Calculated properties

With GGA-PBEsol, we obtain for the (100) In5GaSb6 surface in C2 (13.7 Å thin film) a surface electron affinity χ of 4.07 eV.
With r²SCAN with HSE06 band edges, we obtain for a H_i center in DyMoO4Cl in C2/m a zero-phonon line energy E_ZPL for capture of a hole by the defect with charge 0 of 2.70 eV, a Franck–Condon relaxation energy on hole trapping by the 0 charge state of 1.20 eV, an emission maximum assuming radiative hole capture by a center of charge 0 of 1.51 eV and a spectral width of the emission at room temperature (h⁺ capture, initial q = 0) of 0.74 eV.